We ran r2SCAN on Pd4AuBi (C2/m, No. 12) and found that its states at Fermi level with spin-orbit coupling is 0.47 per eV per atom.
We ran r2SCAN on CaYAsS (R3m, No. 160) and found that its electron mass (in the ab plane) is 0.32 m_e and its electron mass (along c) is 0.33 m_e.
When W2Rh3Ir3 (Pm, No. 6) is calculated with r2SCAN, the plasma frequency is 4.54 eV, the rms Fermi velocity is 4.18 ×10⁵ m/s, the resistivity times mean free path is 10.8 ×10⁻¹⁶ Ω m², the lowest plasma frequency is 4.21 eV, the highest plasma frequency is 4.75 eV and the resistivity times mean free path along best axis is 9.49 ×10⁻¹⁶ Ω m².
When skutterudite iridium triarsenide is calculated with r2SCAN, the vibrational free energy (50 K) is 37 meV/atom, the vibrational free energy (100 K) is 35 meV/atom, the vibrational free energy (200 K) is 20 meV/atom, the vibrational free energy (298 K) is -5 meV/atom, the vibrational free energy (600 K) is -123 meV/atom and the vibrational free energy (1000 K) is -339 meV/atom.
When Ta3GaC2 (P6_3/mmc, No. 194) is calculated with PBEsol, the lowest optical phonon at the zone centre (negative if imaginary) is 48.42 cm⁻¹.
We ran r2SCAN on Sr3Fe3N5 (P-1) and found that its elastic constant (C44) is 57.9 GPa, its elastic constant (C55) is 48.0 GPa, its elastic constant (C66) is 47.4 GPa, its elastic constant (C14) is -15.2 GPa, its elastic constant (C15) is 0.6 GPa and its elastic constant (C16) is 0.1 GPa.
We ran r2SCAN+rVV10 on La4PTe3 (I4/mmm, No. 139) and found that its elastic constant (C11) is 160 GPa, its elastic constant (C12) is 15.9 GPa, its elastic constant (C13) is 17.0 GPa, its elastic constant (C33) is 148 GPa, its elastic constant (C44) is 17.2 GPa and its elastic constant (C66) is 17.5 GPa.
When BiTeS (C2/m, No. 12) is calculated with r2SCAN+rVV10, the mean Bader basin volume (Bi) is 24.8 Å³, the mean Bader basin volume (Te) is 37.1 Å³ and the mean Bader basin volume (S) is 29.4 Å³.
We ran r2SCAN on Rb2InPuO6 (Fm-3m) and found that its volume is 14.9 Å³ per atom.
We ran HSE12 on HBiSe2O6 (Cmc21) and found that its theoretical band gap is 5.26 eV.
When Hf2GeSi (Amm2, No. 38) is calculated with r2SCAN, the electrons per atom (filled shells, Hf 5d) is 3.3, the band centre from the Fermi level (filled shells, Hf 5d) is -2.88 eV, the electrons per atom (filled shells, Ge 4s) is 1.2, the band centre from the Fermi level (filled shells, Ge 4s) is -10.23 eV, the electrons per atom (filled shells, Ge 4p) is 2.9 and the band centre from the Fermi level (filled shells, Ge 4p) is -4.40 eV.
We ran r2SCAN on FeNi2Ir (Pmmn, No. 59) and found that its states at the Fermi level is 0.38 per eV per atom.
When Ag substituting for Pd (next to 2 Cu, 2 In and 8 Pd) in Pd6CuIn (P4/mmm) (1 in 24) is calculated with r2SCAN, the density of states within about 0.4 eV of the Fermi level is 0.794 states/eV per atom.
We ran r2SCAN on Ti3NbGa2 (P-3m1, No. 164) and found that its electrons per atom (filled shells, Ti 3d) is 2.9, its band centre from the Fermi level (filled shells, Ti 3d) is -1.42 eV, its electrons per atom (filled shells, Nb 4d) is 4.4, its band centre from the Fermi level (filled shells, Nb 4d) is -1.59 eV, its electrons per atom (filled shells, Ga 4s) is 1.2 and its band centre from the Fermi level (filled shells, Ga 4s) is -6.83 eV.
We ran r2SCAN on V2O3(SeO3)2 (P2_1/c, No. 14) and found that its distance to the next valence band is 0.00 eV.
We ran r2SCAN+rVV10 on single-layer SnSe/Ru(0001) (remark: the sheet didn't stay whole) and found that its unrelaxed work of separation is 2.980 J/m², its work function of the contact is 5.140 eV and its change of vacuum level on adding the sheet is -0.023 eV.
When NbW2MoS8 (Pmm2, No. 25) is calculated with r2SCAN+rVV10, the shear modulus is 38.1 GPa, the Young's modulus is 94.1 GPa, the Poisson ratio is 0.24, the density is 6.12 g/cm³, the hydrostatic bulk modulus is 43.9 GPa and the universal anisotropy index is 6.3.
We ran r2SCAN on WMo (C2/m, No. 12) and found that its elastic constant (C44) is 126 GPa, its elastic constant (C55) is 143 GPa, its elastic constant (C66) is 129 GPa, its elastic constant (C15) is 19.8 GPa, its elastic constant (C25) is 1.0 GPa and its elastic constant (C35) is -19.5 GPa.
We ran r2SCAN+rVV10 on TaSe2Br2 (P-1, No. 2) and found that its energy above hull is 48 meV/atom, its cohesive energy is 4.17 eV/atom, its density is 6.38 g/cm³ and its formation energy with spin-orbit coupling is -0.818 eV/atom.
We ran r2SCAN on YFeNi4 (Cmmm, No. 65) and found that its mean Bader basin volume (Y) is 14.2 Å³, its mean Bader basin volume (Fe) is 12.8 Å³ and its mean Bader basin volume (Ni) is 13.7 Å³.
When Cs4Cu4Te3Se (Cm) (-3% uniaxial strain along [100]) is calculated with GW (G0W0 from PBEsol), the theoretical band gap is 2.47 eV.
When Ru migration by the vacancy mechanism in FeSi-type RuSi (P213) (path: the easiest) is calculated with HSE06 on a learned potential's paths, the migration barrier is 3.01 eV.
When a two-dimensional (2D) nanosheet of ZrPtSe2Te2 (Cm, No. 8) (1L) is calculated with LDA (remark: doubtful), the surface electron affinity is 4.91 eV.
When RbKNpBr6 (P-31c, No. 163) is calculated with r2SCAN+rVV10, the effective density of valence states at 300 K is 7.3e+20 per cm³, the distance to the next valence band of its spin is 0.00 eV and the distance to the valence top of the other spin is 0.57 eV.
We ran r2SCAN on the (0001) surface of Co2Al (P-3m1, No. 164) and found that its surface energy is 2.44 J/m².
When LiLa2AuO2Se2 (P-4m2, No. 115) is calculated with MACE-MPA-0 (machine-learned potential), the lowest optical phonon at the zone centre (negative if imaginary) is 23.86 cm⁻¹.
When NaSmP4O12 (P21/c) is calculated with r2SCAN (remark: 4f levels left out), the energy above hull is 0.0 meV/atom and the density is 3.50 g/cm³.
When Ni2Si (P4/nmm) is calculated with r2SCAN, the mean Bader charge (Ni) is -0.24 e and the mean Bader charge (Si) is 0.49 e.
When SrSc(BO3)2 (R-3, No. 148) is calculated with r2SCAN, the nearest neighbours (B–O) is 1.37 Å, the nearest neighbours (Sc–O) is 2.10 Å and the nearest neighbours (Sr–O) is 2.56 Å.
Experiment gives PdSe2 (Pbca) a density of 6.77 g/cm³ (distorted pyrite-type orthorhombic). We ran r2SCAN+rVV10 on orthorhombic PdSe2 (Pbca) and found that its shear modulus is 22.5 GPa, its Young's modulus is 58.0 GPa, its Poisson ratio is 0.29, its density is 6.69 g/cm³, its hydrostatic bulk modulus is 30.8 GPa and its universal anisotropy index is 8.7.
When Y3Pt3Al (Cmcm, No. 63) is calculated with r2SCAN, the states at the Fermi level per eV per atom of its element (Y 4d) is 0.61, the states at the Fermi level per eV per atom of its element (Pt 5d) is 0.13 and the states at the Fermi level per eV per atom of its element (Al 3p) is 0.56.
We ran r2SCAN on Cs2ZnOs(CN)6 (Fm-3m, No. 225) and found that its energy of formation is -0.26 eV per atom.